Calculated properties

## cubic TmRu in Pm3̄m, no. 221
r2SCAN meta-GGA results
remark: 4f moments left out
magnetic moment per formula unit: 0.00 μB

## rhombohedral Na₄SrBi₂ in R3̄m, no. 166
r2SCAN+rVV10 results
magnetic moment: 0.00 μB per formula unit